compound, symmetry, method, average electron effective mass [m_0]
MgSnGe₂O₆, "R3, no. 146", LDA, 0.33
ordered Mg₀.₅Hg₀.₅S, "Cm, no. 8", r²SCAN, 0.19
AgCuIn₂S₄, "I-4, no. 82", r²SCAN, 0.11
NiV2O6, P-31m, r2SCAN+U, 4.50